Simulation summary

Task: estimate the r2SCAN result for orthorhombic Ba₂SrAl₂Ge₂ (space group Immm).
Answer: principal component of the electric field gradient at the barium site -1.89 ×10²¹ V/m², Ba-site field-gradient asymmetry parameter 0.02, magnitude of the Ba quadrupole coupling constant 10.8 MHz, highest-frequency Ba NQR line 5.38 MHz, principal component of the electric field gradient at the strontium site -2.75 ×10²¹ V/m² and Sr-site field-gradient asymmetry parameter 0.93

Task: estimate the r2SCAN result for orthorhombic MgAlON (space group Pca2₁).
Answer: volume 11.1 Å³/atom